Simulation summary

Task: estimate the r2SCAN+U result for Cs₃TlPu₂Cl₉ in #12.
Answer: energy above hull 56 meV/atom, states at Fermi level 0.47 per eV per atom, unenhanced Sommerfeld coefficient 16.7 mJ/(mol K²), density 4.22 g/cm³ and states at Fermi level with spin-orbit coupling 0.47 per eV per atom

Q: What does DFT-r2SCAN give for Ba₃Pd₄Al₇ in #12?
A: The energy above hull is 103 meV/atom, the cohesive energy is 3.99 eV/atom, the states at Fermi level is 0.49 per eV per atom, the unenhanced Sommerfeld coefficient is 16.2 mJ/(mol K²) and the density is 5.31 g/cm³.

Q: What does DFT-r2SCAN give for Sc2RuAl3 in P63/mmc?
A: The energy above hull is 0.0 meV/atom, the cohesive energy is 4.89 eV/atom, the states at Fermi level is 0.63 per eV per atom, the unenhanced Sommerfeld coefficient is 8.94 mJ/(mol K²) and the density is 4.39 g/cm³.

Task: estimate the DFT-r2SCAN result for Au8AlSn2 in C2/m.
Answer: energy above hull 63 meV/atom, cohesive energy 3.49 eV/atom, states at Fermi level 0.35 per eV per atom, unenhanced Sommerfeld coefficient 9.2 mJ/(mol K²), density 14.08 g/cm³ and formation energy with spin-orbit coupling -0.083 eV/atom